r²SCAN run on Co5Al4Si [P4/mmm] finished: nearest neighbours (Co–Si) = 2.37 Å, nearest neighbours (Co–Al) = 2.44 Å
r²SCAN run on SrRh4In2Ge4 [I-42m] finished: nearest neighbours (Rh–Ge) = 2.38 Å, nearest neighbours (Rh–In) = 2.76 Å, nearest neighbours (Sr–Ge) = 3.23 Å